Calculated properties

| formula | space group | theory | remark | result |
|---|---|---|---|---|
| double perovskite CoFeLa₂O₆ | R3̄, rhombohedral | optB86b-vdW | - | net moment 4.98 μB/formula unit |
| β-MnO2 | P42/mnm | DFT (PBE) | not the ground state | net magnetic moment per formula unit 3.00 μB |
| YbBeO2 | P21/c | r2SCAN meta-GGA | - | magnetic moment 0.00 μB per formula unit |
| vanadium(IV) oxide(B) | - | vdW-DF-cx | - | net moment 1.00 μB per formula unit |
| Al₉CrCa | P6₃/mmc, hexagonal | DFT (PBE) | another spin order may be lower | magnetic moment 1.77 μB per formula unit |
| Cu₁₅Ni₂Sr₂ | R3̄m, rhombohedral | r2SCAN meta-GGA | - | magnetic moment 0.00 μB/formula unit |
| GaZnMn₄N₂ | P6̄m2, hexagonal | OFR2 | other calculations of this phase find no net moment | net magnetic moment per formula unit 9.59 μB |
| PdPtTe3 | R-3m | rev-vdW-DF2 | - | total spin moment 0.00 μB per formula unit |
| RuSc₃Y₃Te₂ | P6̄2m, hexagonal | r2SCAN meta-GGA | - | magnetic moment 0.81 μB/formula unit |
| MnCa₃Li₅N₆ | Pnma, orthorhombic | r2SCAN meta-GGA | - | net moment 0.00 μB/formula unit |
| pyrite-type zinc diselenide | Pa3̄, cubic | r2SCAN meta-GGA | - | total spin moment per formula unit 0.00 μB |
| Ir₃VCa₂ | P6₃/mmc, hexagonal | r2SCAN meta-GGA | - | net magnetic moment 0.00 μB per formula unit |
| Co₃Fe₂Mn₂ | Imm2, orthorhombic | DFT (PBEsol) | doubtful; another spin order may be lower | total spin moment per formula unit 3.64 μB |
| Hg3ZnBeSe5 | P1 | r²SCAN+rVV10 | - | total spin moment 0.00 μB/formula unit |
| Cu₂CoCa₂O₅ | Cmmm, orthorhombic | r2SCAN meta-GGA | another spin order may be lower | magnetic moment 2.80 μB per formula unit |
| strontium tellurite (SrTeO₃) | P2₁/m, monoclinic | r2SCAN meta-GGA | - | magnetic moment 0.00 μB per formula unit |